DFT results

formula; space group; case; theory; low-frequency dielectric constant
HfW2O8; P213; -; r2SCAN; 10.3
Al2InLi3S6; I-4; with the lattice vectors of Li3InAl2Se6; PBEsol; 8.7